Within r²SCAN, Ti2InC [R3m] is found to have a C 2p electron count per atom (filled states) of 3.4 and a DOS-weighted average of E − EF over occupied C 2p states of -3.56 eV. A N-for-O substitution (N(O)) in Ca1 O6 Sc2 Ti1 [R3] (site 9b at 0.02 0.33 0.12, in the growth that favours it most) was studied in r2SCAN with HSE06 band edges, where its E_form (EF at midgap) equals 1.76 eV.